| Crystal | Space group | Functional | Result |
|---|---|---|---|
| Ba2PtSe | P4/mmm | PET-MAD-S 1.6 (machine-learned potential) | unit cell volume 138.2 Å³; number of atoms in the cell 4 |
| MnRh2Lu | Fm-3m | DFT (PBEsol) | unit cell volume 251.4 Å³; number of atoms in the cell 16; volume per atom 15.71 Å³ |
| ScLaBiFeO6 | R3 | SevenNet-l3i5+D3(BJ) (machine-learned potential) | unit cell volume (hexagonal axes, Z = 3) 386.7 Å³; volume per atom 12.89 Å³ |
| TaNbV2Se6 | R3 | DFT (PBEsol) | unit cell volume (hexagonal axes) 584.8 Å³; number of atoms in the cell 30 |